Crystal & Symmetry & Method & Result \\
\hline
Nb$_2$AsC MAX phase & - & PET-OMat-S (machine-learned potential) & unit cell volume 116.8 Å³; number of formula units Z 2; volume per atom 14.60 Å³ \\
C14H8Fe2N2O8Se2 & P21 & r2SCAN+rVV10 & cell volume 874.8 Å³; number of atoms in the cell 72; volume per atom 12.15 Å³ \\
YCuS2 & R-3m & r2SCAN+rVV10 & unit cell volume (hexagonal axes, 12 atoms) 301.2 Å³ \\
MnSc$_4$Zr$_3$N$_8$ & R$\bar{3}$m & r²SCAN & volume of the conventional unit cell (hexagonal axes) 556.3 Å³; number of formula units Z 3; volume per atom 11.59 Å³ \\
KYSe$_2$ & R$\bar{3}$m & r2SCAN+rVV10 & unit-cell volume (hexagonal axes) 342.7 Å³; number of formula units Z 3 \\
Cs2CdF4 & I4/mmm & r2SCAN+rVV10 & unit cell volume (14 atoms) 288.5 Å³ \\
Ni$_7$Ir & P4/mmm & SevenNet-0 (machine-learned potential) & cell volume 91.48 Å³; number of atoms in the cell 8; volume per atom 11.44 Å³ \\
UOF & P4/nmm & r²SCAN & volume of the conventional unit cell 93.72 Å³; number of formula units Z 2 \\
InGaAs$_2$ & P3m1 & LDA & unit cell volume 299.2 Å³; number of formula units Z 3 \\
K$_2$TeBr$_6$ (potassium hexabromotellurate) & I4/m & PET-OMat-S (machine-learned potential) & conventional cell volume 664.7 Å³; number of atoms in the cell 18 \\
Zr$_2$Co$_2$Al & Immm & SevenNet-l3i5 (machine-learned potential) & volume of the unit cell (10 atoms) 162.1 Å³; volume per atom 16.21 Å³ \\
Mg$_2$Pb$_2$SSe$_3$ & P3m1 & r²SCAN & volume of the unit cell 248.5 Å³; number of atoms in the cell 8 \\
CaZrP$_2$O$_8$ & C2/m & PBEsol & volume of the unit cell 315.8 Å³; number of atoms in the cell 24; volume per atom 13.16 Å³ \\
V$_2$Cl$_5$F & Fdd2 & r2SCAN+U & unit-cell volume (64 atoms) 1473 Å³ \\
Hf$_2$Al & P$\bar{6}$2m & LDA & conventional cell volume (Z = 2) 115.4 Å³ \\
KNa2Cu3P2 & R-3m & PET-OMAD-S (machine-learned potential) & volume of the unit cell (hexagonal axes) 457.1 Å³; number of atoms in the cell 24; volume per atom 19.05 Å³ \\